Computed values

r2SCAN meta-GGA predicts that PtSi4P4 in P1 has a B/G ratio of 1.58, a longitudinal sound velocity of 6.67 km/s, a sound velocity vT (shear mode) of 3.91 km/s, a vm of 4.33 km/s, a Debye characteristic temperature of 493 K and a κL,min of 1.2 W m⁻¹ K⁻¹. r²SCAN+rVV10 predicts that C8H40N4O16P4 in P21/c has a B/G ratio of 1.78, a longitudinal sound velocity of 4.84 km/s, a sound velocity vT (shear mode) of 2.74 km/s, a vm of 3.05 km/s, a Debye characteristic temperature of 453 K and a κL,min of 1.4 W m⁻¹ K⁻¹. r2SCAN meta-GGA gives GaSnSbO6 in P-31c a B/G ratio of 1.93, a longitudinal sound velocity of 7.21 km/s, a sound velocity vT (shear mode) of 3.99 km/s, a vm of 4.45 km/s, a Debye characteristic temperature of 595 K and a κL,min of 1.7 W m⁻¹ K⁻¹. r2SCAN meta-GGA predicts that Pt5GeSb in P4/mmm (remark: metallic, and in good metals electrons carry most of the heat) has a B/G ratio of 6.94, a longitudinal sound velocity of 3.79 km/s, a sound velocity vT (shear mode) of 1.32 km/s, a vm of 1.50 km/s, a Debye characteristic temperature of 174 K and a κL,min of 0.54 W m⁻¹ K⁻¹. r2SCAN meta-GGA predicts that Ba2AuZnGe2 in P-6m2 (remark: metallic, and in good metals electrons carry most of the heat) has a B/G ratio of 1.74, a longitudinal sound velocity of 3.59 km/s, a sound velocity vT (shear mode) of 2.05 km/s, a vm of 2.27 km/s, a Debye characteristic temperature of 223 K and a κL,min of 0.46 W m⁻¹ K⁻¹. r²SCAN+rVV10 gives Na3InS3 in C2/c a B/G ratio of 2.48, a longitudinal sound velocity of 4.06 km/s, a sound velocity vT (shear mode) of 2.08 km/s, a vm of 2.33 km/s, a Debye characteristic temperature of 238 K and a κL,min of 0.54 W m⁻¹ K⁻¹. r2SCAN meta-GGA predicts that Zr3Mo in Imm2 (remark: metallic, and in good metals electrons carry most of the heat) has a B/G ratio of 2.51, a longitudinal sound velocity of 4.86 km/s, a sound velocity vT (shear mode) of 2.48 km/s, a vm of 2.78 km/s, a Debye characteristic temperature of 300 K and a κL,min of 0.72 W m⁻¹ K⁻¹. r2SCAN meta-GGA gives BaIr2GaGe in I4mm (remark: metallic, and in good metals electrons carry most of the heat) a B/G ratio of 1.40, a longitudinal sound velocity of 3.75 km/s, a sound velocity vT (shear mode) of 2.26 km/s, a vm of 2.50 km/s, a Debye characteristic temperature of 271 K and a κL,min of 0.61 W m⁻¹ K⁻¹.